| formula | space group | functional | ratio of the lowest phonon gap's upper edge to its lower (1 if there is no gap) by PBEsol | zero-point energy by PBEsol [meV per atom] | vibrational entropy at 298 K by PBEsol [J/(mol K)] |
|---|---|---|---|---|---|
| Li2CaMgCl6 | C2/c | PBEsol, harmonic | 1.03 | 35.5 | 327 |